Simulation summary

Mg2HfZr2 (I4/mmm)
functional: DFT-r2SCAN
energy above hull: 0.0 meV/atom
cohesive energy: 4.26 eV/atom
states at Fermi level: 0.69 per eV per atom
unenhanced Sommerfeld coefficient: 8.20 mJ/(mol K²)
density: 5.99 g/cm³
formation energy with spin-orbit coupling: -0.025 eV/atom

Ti2Co2RhIrAl2 (P-4m2)
functional: DFT-r2SCAN
energy above hull: 0.0 meV/atom
cohesive energy: 5.69 eV/atom
states at Fermi level: 0.30 per eV per atom
unenhanced Sommerfeld coefficient: 5.68 mJ/(mol K²)
density: 8.73 g/cm³
formation energy with spin-orbit coupling: -0.868 eV/atom

NiCo3Al2 (P4/mmm)
functional: PBEsol+DMFT
electronic heat capacity coefficient γ: 44.286 mJ/(mol K²)

MgPt3(SO4)6 (R3)
functional: DFT-r2SCAN
vibrational entropy (50 K): 51 J/(mol K)
vibrational entropy (100 K): 163 J/(mol K)
vibrational entropy (200 K): 388 J/(mol K)
vibrational entropy (298 K): 578 J/(mol K)
vibrational entropy (600 K): 1027 J/(mol K)
vibrational entropy (1000 K): 1418 J/(mol K)

LiBF4 (P3121)
functional: DFT-r2SCAN
vibrational entropy (50 K): 22.8 J/(mol K)
vibrational entropy (100 K): 50.4 J/(mol K)
vibrational entropy (200 K): 94.8 J/(mol K)
vibrational entropy (298 K): 130.8 J/(mol K)
vibrational entropy (600 K): 213.0 J/(mol K)
vibrational entropy (1000 K): 282.6 J/(mol K)

LaY (P4/mmm)
functional: DFT-PBEsol
mean linear thermal expansion coefficient at 300 K: 8.886 10⁻⁶/K
mean Grüneisen parameter at 300 K: 0.702
heat capacity at constant pressure at 300 K: 51.48 J/(mol K)
entropy at 298.15 K: 100.54 J/(mol K)

Ti3Co2Ni (P-3m1)
functional: DFT-r2SCAN
energy above hull: 34 meV/atom
cohesive energy: 5.06 eV/atom
states at Fermi level: 0.66 per eV per atom
unenhanced Sommerfeld coefficient: 9.36 mJ/(mol K²)
density: 6.61 g/cm³

Ti6V2FePt3N3 (C2/m)
functional: PBEsol+DMFT
electronic heat capacity coefficient γ: 67.33 mJ/(mol K²)